## rhombohedral boron nitride
rev-vdW-DF2 results
lowest optical phonon at the zone centre (negative if imaginary): 741.0 cm⁻¹
mean lattice thermal conductivity at 300 K: 241.2 W/(m K)
mean lattice thermal conductivity at 300 K with a single isotope of each element: 292.0 W/(m K)
measured: BN (cubic, F-43m): thermal conductivity 6 W/(cm K) (polycrystal)

## Ga5PSb4 (R3m)
LDA results
volume: 26.1 Å³/atom

## non-crystalline Ge12As7S81 (at.%)
r²SCAN+rVV10 results
remark: a learned potential made the glass
density: 2.436 g/cm³
Young's modulus: 10.413 GPa
mean coordination: 2.311
mean bond length: 2.174 Å
formation energy: -0.071 eV/atom

## Ta3Ru (Pm-3n)
r2SCAN results
Poisson's ratio (Hill average): 0.318
longitudinal speed of sound in a polycrystal: 4.906 km/s
transverse speed of sound in a polycrystal: 2.537 km/s
elastic Debye temperature: 329.0 K

## Na6CdO4 (P42/nmc)
r2SCAN results
rms displacement along one axis at 0 K (Na): 0.063 Å
rms displacement along one axis at 0 K (Cd): 0.040 Å
rms displacement along one axis at 0 K (O): 0.061 Å

## RbBeNbO4 (P31c)
r2SCAN results
shear modulus: 31 GPa
Young's modulus: 74 GPa

## BaCa2F8 (C2/m)
r2SCAN results
energy above hull: 87 meV/atom
cohesive energy: 4.58 eV/atom
density: 3.79 g/cm³

## Mg8Ni4B (Fd-3m)
r2SCAN results
states at the Fermi level: 0.29 per eV per atom

## B3 beryllium telluride, (111)-plane biaxial strain: +1.6%
B3PW91 results
calculated band gap: 3.05 eV
measured: unstrained BeTe (F-43m): band gap 2.8 eV (indirect)

## Rb2AgVS4 (Fddd)
r²SCAN+D4 results
formation energy: -1.12 eV/atom

## Mn3GaN (Cmcm)
r2SCAN results
bulk modulus: 107 GPa

## Ti8Si (Pca21)
r2SCAN results
magnetic moment: 0.00 μB/atom

## Ba3Cu2HgO6 (P4/mmm)
r²SCAN+U results
sizes of spin moments (with spin-orbit coupling, Cu): 0.55 μB

## Ga3AlSb4 (P-43m), interstitial Sb (Sb_{i})
r²SCAN+rVV10 with HSE06 band edges results
zero phonon line (hole capture at charge -1): 0.64 eV
relaxation energy (hole capture at charge -1): 0.10 eV
mean phonon energy (hole capture at charge -1): 20 meV
lower bound on the Huang Rhys factor (hole capture at charge -1): 5.2
classical barrier to nonradiative capture (hole capture at charge -1): 0.68 eV
emission peak if radiative (hole capture at charge -1): 0.53 eV

## Ti4CrCN4 (I4mm)
SevenNet-l3i5 (machine-learned potential) results
remark: without LO-TO splitting
highest zone-center phonon: 646 cm-1

## Rb2SBr4 (I4/mmm), +4.5% shear, axes [100] and [001]
r2SCAN results
remark: doubtful
electron effective mass: 0.72 m_e